Computed values

[PBE] Ag₃MnO₄ (P-43n): net magnetic moment = 0.00 μB/formula unit